{"formula": "pyrite-type palladium diselenide", "xc": "SevenNet-0 (machine-learned potential)", "volume of the unit cell (Z = 4) [Å³]": 243.2, "volume per atom [Å³]": 20.26}
{"formula": "MoN2Nb", "sg": "P-6m2, no. 187", "xc": "PET-OMAD-S (machine-learned potential)", "volume of the unit cell [Å³]": 41.05, "number of atoms in the cell": 4, "volume per atom [Å³]": 10.26}
{"formula": "Ga4N3P", "sg": "P-43m, no. 215", "xc": "PET-OMAD-S (machine-learned potential)", "volume of the unit cell (8 atoms) [Å³]": 106.7}
{"formula": "CuLa5", "sg": "P4/mmm, no. 123", "xc": "r2SCAN meta-GGA", "volume of the unit cell (Z = 1) [Å³]": 196.9}
{"formula": "MgZrIrIn", "sg": "F-43m", "xc": "DFT-LDA", "volume of the unit cell [Å³]": 276.0, "number of atoms in the cell": 16}
{"formula": "GeIrPd", "sg": "P6_3mc, no. 186", "xc": "PET-OMat-S (machine-learned potential)", "volume of the unit cell (Z = 2) [Å³]": 93.14}
{"formula": "GeTi", "sg": "P-6m2, no. 187", "xc": "DFT (PBEsol)", "volume of the unit cell [Å³]": 166.6, "number of atoms in the cell": 8}
{"formula": "AuIn2LaPt", "sg": "P4/nmm, no. 129", "xc": "PET-OMat-S (machine-learned potential)", "volume of the unit cell [Å³]": 238.6, "number of formula units Z": 2}
{"formula": "Al3C6Hf4", "sg": "P6_3/mmc, no. 194", "xc": "r2SCAN meta-GGA", "volume of the unit cell [Å³]": 311.5, "number of atoms in the cell": 26}
{"formula": "orthorhombic GeS2", "sg": "Fdd2", "xc": "PBE+D3(BJ)", "volume of the unit cell (Z = 24) [Å³]": 1806, "volume per atom [Å³]": 25.08}
{"formula": "AuCuBrI", "sg": "P3m1", "xc": "DFT (PBEsol)", "volume of the unit cell (Z = 1) [Å³]": 107.9}
{"formula": "βII-lithium zinc orthosilicate", "xc": "r2SCAN meta-GGA", "volume of the unit cell (16 atoms) [Å³]": 161.0}
{"formula": "Bi4Sb2Te9", "sg": "C2/m, no. 12", "xc": "r2SCAN+D3(BJ)", "volume of the unit cell [Å³]": 1034, "number of formula units Z": 2, "volume per atom [Å³]": 34.45}
{"formula": "indium orthoniobate (InNbO4)", "sg": "Cmmm, no. 65", "xc": "DFT (PBEsol)", "volume of the unit cell [Å³]": 148.0, "number of atoms in the cell": 12, "volume per atom [Å³]": 12.33}
{"formula": "Ag2GaInSe4", "sg": "I-4, no. 82", "xc": "HSE06+D3", "volume of the unit cell [Å³]": 406.7, "number of formula units Z": 2}
{"formula": "Al3Ge2PdY3", "sg": "P-62m, no. 189", "xc": "MACE-MPA-0 (machine-learned potential)", "volume of the unit cell (9 atoms) [Å³]": 181.7}
{"formula": "Cu4MoTi", "sg": "F-43m, no. 216", "xc": "PET-OMat-S (machine-learned potential)", "volume of the unit cell (24 atoms) [Å³]": 319.7}
{"formula": "LiO6Si2V", "sg": "C2/c, no. 15", "xc": "HSE06 hybrid DFT", "volume of the unit cell [Å³]": 419.9, "number of formula units Z": 4}
{"formula": "Li2Pb", "sg": "Cmcm", "xc": "MACE-MPA-0 (machine-learned potential)", "volume of the unit cell (Z = 4) [Å³]": 250.2}
{"formula": "β-calcium orthosilicate", "sg": "P2_1/c, no. 14", "xc": "r2SCAN meta-GGA", "volume of the unit cell (Z = 4) [Å³]": 343.0}
{"formula": "CaO4Rh3", "sg": "Pm-3n, no. 223", "xc": "r2SCAN meta-GGA", "volume of the unit cell [Å³]": 183.7, "number of atoms in the cell": 16, "volume per atom [Å³]": 11.48}
{"formula": "dolomite-type SrB2SnO6", "sg": "R-3", "xc": "DFT (PBEsol)", "volume of the unit cell (hexagonal axes, Z = 3) [Å³]": 357.7}
{"formula": "F12Mg4Na3Rb", "sg": "R32, no. 155", "xc": "r2SCAN meta-GGA", "volume of the unit cell (hexagonal axes) [Å³]": 715.2, "number of formula units Z": 3}
{"formula": "AuMnSi2", "sg": "C2/m, no. 12", "xc": "r2SCAN meta-GGA", "volume of the unit cell [Å³]": 1296, "number of atoms in the cell": 96}